r²SCAN gives Ra5HO4 in C2/m, #12 a ΔH_f of -2.0 eV atom⁻¹.

r²SCAN with HSE06 band edges predicts that a N-for-S substitution in ordered Sc2Se0.5S2.5 in C2/m, #12 (site 4i at 0.34 0 0.67, in the growth that favours it most) has a ΔE_f(q = +1) with the Fermi energy at the VBM of 1.35 eV and a ΔE_f(q = -1) with the Fermi energy at the VBM of 2.48 eV.

r²SCAN predicts that Nb3Bi2S6 in P6_3/mcm, #193 has a Bi 6s contribution to N(E_F) in states per eV per Bi atom of 0.017, a Bi 6p contribution to N(E_F) in states per eV per Bi atom of 0.19, a Nb 4d contribution to N(E_F) in states per eV per Nb atom of 0.86 and a S 3p contribution to N(E_F) in states per eV per S atom of 0.10.

r²SCAN+D3(BJ) predicts that ordered Zr0.5Ti0.5Te2 in P2/m, #10 (-2% uniaxial strain along [001]) has a volume of 28 Å^3/atom.

r²SCAN predicts that AuPt3B in C2/m, #12 has a volume of 15 Å^3/atom.

r²SCAN predicts that Ru2Sc3 in I4/mmm, #139 has an interband part of Im ε(ω) at a photon energy of 0.5 eV of 33, an interband part of Im ε(ω) at a photon energy of 0.75 eV of 22, an interband part of Im ε(ω) at a photon energy of 1 eV of 26, an interband part of Im ε(ω) at a photon energy of 1.25 eV of 27, an interband part of Im ε(ω) at a photon energy of 1.5 eV of 22 and an interband part of Im ε(ω) at a photon energy of 2 eV of 16.

r²SCAN + spin-orbit coupling gives perovskite manganese titanate an anisotropy constant K of 0.25 MJ/m³ and an E_MCA of 0.079 meV per magnetic atom.

r²SCAN + spin-orbit coupling gives C14 Al2Hf (remark: The undoped crystal's own electrons and holes change the coefficient by 10 μV/K or more up to 10²¹ per cm³ at 300 K, up to 10²¹ at 600 K and up to 10²¹ at 900 K, and the second set's often at heavier doping and lower temperature too. Those values, of which some even have their sign reversed, hang on the overlap, and on giving electrons and holes the same relaxation time. HSE06 gives these bands no gap) a S_undoped(300 K) of -11 μV/K, a S_undoped(600 K) of -5 μV/K and a S_undoped(900 K) of -8 μV/K.